MoFeSr<sub>2</sub>Se<sub>6</sub> (No. 225)
functional: PBEsol
remark: another spin order may be lower
total spin moment: 4.55 μB/formula unit

Al<sub>2</sub>CaSiP (No. 156)
functional: r2SCAN
net magnetic moment: 0.00 μB per formula unit

Ti<sub>2</sub>Hf<sub>6</sub>N<sub>9</sub> (No. 71)
functional: r2SCAN
total spin moment per formula unit: 0.00 μB

V<sub>2</sub>BiF<sub>9</sub> (No. 150)
functional: PBEsol
remark: another spin order may be lower
total spin moment per formula unit: 4.00 μB

Ta<sub>3</sub>KS<sub>6</sub> (No. 189)
functional: r2SCAN+rVV10
magnetic moment: 0.54 μB per formula unit

MnHfFe<sub>4</sub>O<sub>8</sub> (No. 216)
functional: PBEsol
remark: not the ground state
total spin moment: 20.51 μB per formula unit

Al<sub>2</sub>Pd<sub>5</sub>Y (No. 139)
functional: r2SCAN
net moment: 0.00 μB/formula unit

La2O2(O2) (P-1)
functional: r2SCAN
total spin moment: 0.00 μB per formula unit

SiPN<sub>3</sub> (No. 15)
functional: r2SCAN
total spin moment: 0.00 μB per formula unit

2H-moly disulfide
functional: r2SCAN+D4
net magnetisation per formula unit: 0.00 μB

CuAsSe (No. 31)
functional: r2SCAN
net moment: 0.00 μB/formula unit

RhBe4Ge (F-43m)
functional: PBE
net magnetic moment: 0.00 μB/formula unit

alpha-Al2O3 (R-3c)
functional: HSE06
magnetic moment: 0.00 μB per formula unit

TlBaI3 (R-3)
functional: HSEsol
total magnetization: 0.00 μB per formula unit

HgAg<sub>2</sub>SiS<sub>4</sub> (No. 121)
functional: HSE06
total magnetic moment: 0.00 μB per formula unit

CoMgLi<sub>2</sub>N<sub>2</sub> (No. 160)
functional: mTASK
remark: not the ground state
magnetic moment: 3.00 μB per formula unit

WMoNb<sub>2</sub>V<sub>4</sub>Te<sub>16</sub> (No. 38)
functional: r2SCAN+rVV10
remark: another spin order may be lower
total magnetic moment: 3.77 μB/formula unit

Pr12Ni6Ge (Im-3)
functional: r2SCAN
remark: 4f moments left out
magnetic moment: 0.00 μB/formula unit

NiCo4Te4 (P-1)
functional: r2SCAN
total magnetization: 1.04 μB per formula unit

Sn<sub>2</sub>Au<sub>2</sub>La<sub>8</sub>CsAs<sub>5</sub>Te<sub>2</sub> (No. 166)
functional: r2SCAN+rVV10
net magnetic moment: 0.00 μB per formula unit

PbHgRu<sub>4</sub> (No. 187)
functional: SCAN
remark: doubtful; another spin order may be lower
magnetic moment: 4.20 μB/formula unit

L12 FeNi<sub>3</sub> (No. 221)
functional: LAK
total magnetization: 5.49 μB per formula unit

Cr2HF (P-4m2)
functional: PBE
remark: not the ground state
total spin moment: 5.58 μB/formula unit

iron(III) arsenate (FeAsO<sub>4</sub>) (No. 5)
functional: mBEEF
magnetic moment: 0.00 μB per formula unit